Simulation summary

1. Sc2OsAg in Fm-3m: r2SCAN meta-GGA formation energy -0.4 eV per atom
2. Li8TeO3 in Pm-3m, No. 221: r2SCAN meta-GGA mean electron effective mass 0.56 electron masses
3. HfMoCN in P3m1: PW91 formation energy -0.7 eV per atom
4. ZnNiF5 in C2/c: r2SCAN+U net magnetic moment 0.0 μB per atom
5. ZrNBr in Pmmn: HSE06 hybrid DFT formation energy -1.8 eV per atom
6. SnClF in Pnma: the Bethe-Salpeter equation (on r2SCAN's bands) total oscillator strength of the first bright exciton 0.63 per nm³, height of the lowest singlet exciton above the lowest triplet 688.3 meV, binding energy of the lowest singlet exciton by the Bethe-Salpeter equation 0.471 eV, height of the first bright exciton above the lowest singlet 0.000 meV
7. Ce3GaAlSi4 in Amm2, No. 38: r2SCAN meta-GGA (remark: the magnetic order is undecided) net magnetic moment 0.1 μB per atom
8. In5GaP6 in P-4m2, No. 115, neutral In monovacancy (site 3 of 3), 24 atoms per supercell: DFT (PBEsol) (remark: doubtful: the moment doesn't fit the electron count, so bands are partly filled on this k-mesh) calculated widest gap near the Fermi level 0.477 eV, calculated gap between filled and empty levels 0.000 eV
9. Zr2NbCN2 in P-3m1: SevenNet-0 (machine-learned potential) elastic constant C44 126.5 GPa, Poisson's ratio (Hill average) 0.338, longitudinal speed of sound in a polycrystal 7.582 km/s, transverse speed of sound in a polycrystal 3.748 km/s, elastic Debye temperature 544.7 K
10. ThCmO2(BO3) in Cm: HSE06 hybrid DFT calculated band gap 5.2 eV
11. Y2Ti3O9 in P-3c1, No. 165: at 0 K, the Pockels tensor largest clamped Pockels coefficient r 0.00 pm/V, largest clamped n³r over the permittivity along the field 0.00 pm/V, clamped n³r in the best direction 0.0 pm/V
12. CdIr2Se4 in Fd-3m, No. 227: r2SCAN meta-GGA net magnetic moment 0.0 μB per atom